Simulation summary

Q: What does r²SCAN give for the (010) surface plane of orthorhombic strontium hafnium oxide in Pnma?
A: The γ_surf is 1.4 J/m^2.

Q: What does LDA give for the (10-10) surface plane of ScAuIn in P63/mmc (t_film = 16.5 Å) (remark: doubtful: it includes the strain energy of another functional's geometry)?
A: The γ_surf is 1.6 J/m^2.

Q: What does r²SCAN give for the (100) surface of Rb2S in Pnma?
A: The γ_surf is 0.3 J/m^2.

Task: estimate the r²SCAN result for the (111) surface plane of Zr6Ir7Ga16 in Fm-3m.
Answer: γ_surf 1.6 J/m^2

Q: What does GGA-PBEsol give for the (100) surface plane of Y3Ni3Ga8 in Immm (spin polarization neglected)?
A: The γ_surf is 1.4 J/m^2.

Q: What does r²SCAN give for the (100) surface of SrOs3RhB4 in Pc?
A: The γ_surf is 2.0 J/m^2.

Task: estimate the LDA result for the (10-10) surface of NaGeSb in P63mc (10.4 Å film) (remark: doubtful: it includes the strain energy of another functional's geometry).
Answer: γ_surf 0.7 J/m^2

Task: estimate the r²SCAN result for the (100) surface plane of Zr3W2N8 in Cmce.
Answer: γ_surf 1.6 J/m^2